Simulation summary

DFT-r2SCAN run on AgB₂O₄ in I4̄2d finished: μ_0M_s = 0.11 T
DFT-r2SCAN run on Zn₂Pd in C2/c finished: worst-axis ρ0λ = 17.3 ×10⁻¹⁶ Ω m²
r2SCAN+rVV10 run on NiAl(110)/Ta-ended TaB₂(0001) (aluminium diboride type) stack finished: work of separation (WoS) = 4.44 J/m², work of adhesion Wad (at most 2γ_metal) = 4.00 J/m², contact angle θ = 0 deg, equilibrium interfacial distance d0 = 2.11 Å
r2SCAN+rVV10 run on Mg(0001)/Mo₂C(110) (ζ-Fe2N type) stack finished: work of separation (WoS) = 2.85 J/m², work of adhesion Wad (at most 2γ_metal) = 1.33 J/m², contact angle θ = 0 deg, equilibrium interfacial distance d0 = 1.70 Å
PBEsol+SOC run on HgNa₂Rb₂As₂ in R3̄m, on the lattice of K2Na2HgAs2 (remark: without LO-TO splitting) finished: ω_max(Γ) = 259 cm⁻¹
DFT-HSE06 run on CdCs₆S₄ in P6₃mc finished: calculated smallest valence-to-conduction band separation at the same k-point = 2.80 eV, calculated band gap with SOC = 2.80 eV
DFT-r2SCAN run on ScCu in Pnma finished: elastic stiffness constant C11 = 114 GPa, elastic stiffness constant C12 = 71.7 GPa, elastic stiffness constant C13 = 71.1 GPa, elastic stiffness constant C22 = 148 GPa, elastic stiffness constant C23 = 74.0 GPa, elastic stiffness constant C33 = 119 GPa
DFT-r2SCAN run on Ni7InAs2 in I4/mmm finished: L* value = 81, a* coordinate in CIELAB color space = -1, b* coordinate in CIELAB colour space = 11, CIELAB chroma = 11
DFT-r2SCAN run on GaInAuZr in Pmmm finished: Re εr at 633 nm wavelength = 4.2, imaginary dielectric function ε2(633 nm) = 24
r2SCAN+rVV10 run on Ge₀.₄₄Se₀.₄Si₀.₁₆ glass (remark: a learned potential made the glass) finished: density = 4.426 g cm⁻³, Young's modulus E = 43.487 GPa, average coordination number Z = 3.207, mean bond length = 2.426 Å, formation energy = -0.095 eV atom⁻¹
r2SCAN+U run on UTl₂LiCl₆ in P2₁/c finished: opposite-spin valence band edge below the VBM = 2.61 eV, fully spin-polarised energy range at the bottom of the conduction band = 0.11 eV
DFT-r2SCAN run on Zr6ZnSn in Pm-3 finished: gravimetric H₂ uptake in the first step = 0.51 %
DFT-PBEsol run on MnGeS₃ in Cmcm finished: electronic DOS in a window of about ±0.2 eV centered on the Fermi energy = 0.377 states/eV per atom, spin polarisation in the vicinity of the Fermi level = 48.44 %, MCA energy (positive for easy-axis anisotropy) = -0.007 meV/atom, magnetocrystalline anisotropy energy per unit volume (positive values favor an easy axis) = -0.066 MJ/m³, orbital magnetic moment of the most magnetic element = 0.007 Bohr magnetons
DFT-HSE06 run on B₅P₃Sb₂ in R3m, +3% biaxial strain in the (0001) plane finished: calculated band gap = 0.91 eV
DFT-r2SCAN run on gold oxychloride (AuOCl) in R3̄ finished: high-frequency edge of the phonon DOS = 643 cm⁻¹, zone-center wavenumber νLO of the highest longitudinal mode = 641 cm⁻¹, average phonon frequency = 277 cm⁻¹, Debye temperature from the mean lattice vibrational frequency = 531 K, maximum phonon gap = 159 cm⁻¹, E_ZPE = 51.5 meV/atom
DFT-r2SCAN run on Mn₂LiKAs₂ in P4/nmm finished: largest atomic magnetic moment = 4.06 Bohr magnetons, μ_0M_s = 0.00 T, energy change from FM to the most stable non-FM ordering = -395 meV per magnetic atom